First-principles data

We ran HSE06, with r2SCAN's spin-orbit correction on As1 Ca2 I1 (R3̄m) (light: 450, lifetime: 1, gap: HSE06, bands: semilocal) and found that its computed band gap in the cell is 2.20 eV.